CsCd4P3 (space group P4/mmm), neutral Cd interstitial, 32-atom cell, from the pure elements
functional: PET-OMat-S (machine-learned potential)
formation energy E_f: 1.75 eV